{"compound": "trigonal Sr₂LaFe₂RuO₉", "space_group": "P3̄m1", "method": "hybrid DFT (HSE06)", "remark": "another spin order may be lower", "total spin moment per formula unit [μB]": 13.00}